First-principles data

We ran hybrid DFT (HSE06) on LuNb<sub>3</sub>(PO<sub>4</sub>)<sub>6</sub> in R3, no. 146 and found that its calculated band gap is 4.59 eV.